When Rb₃CdPb₄ (Pmmn) is calculated with r2SCAN meta-GGA, the mean Bader atomic volume of rubidium is 34.5 Å^3, the mean Bader atomic volume of cadmium is 33.6 Å^3 and the mean Bader atomic volume of lead is 50.9 Å^3.
When Hf₂SnB (P6₃/mmc) is calculated with r2SCAN meta-GGA, the mean Bader atomic volume of hafnium is 14.4 Å^3, the mean Bader atomic volume of tin is 29.3 Å^3 and the mean Bader atomic volume of boron is 16.3 Å^3.